Sn<sub>8</sub>La<sub>16</sub>Ca<sub>7</sub>GeO<sub>48</sub> in R3 by HSE06 => conventional cell volume (hexagonal axes, Z = 3) 3444 Å³, volume per atom 14.35 Å³
Ru<sub>2</sub>BaSi<sub>2</sub> in Fddd by r2SCAN => unit cell volume 813.6 Å³, number of atoms in the cell 40, volume per atom 20.34 Å³
GaHgCuGeTe<sub>5</sub> in C2 by HSE06 => unit cell volume 1110 Å³, number of formula units Z 4
NiTmCaGe<sub>3</sub> in Pmmn by r2SCAN => unit-cell volume (12 atoms) 232.6 Å³
CrCu<sub>2</sub>S<sub>4</sub> in P-42m by optPBE-vdW => unit cell volume 147.6 Å³, number of atoms in the cell 7
IrAl7 in Cmmm by SG4 => volume of the unit cell (Z = 2) 241.1 Å³, volume per atom 15.07 Å³
Au2IBr in R3 by rev-vdW-DF2 => conventional cell volume (hexagonal axes) 1166 Å³, number of formula units Z 9, volume per atom 32.40 Å³
Mn<sub>3</sub>CuF<sub>8</sub> in P1 by r²SCAN+U => cell volume 139.0 Å³, number of formula units Z 1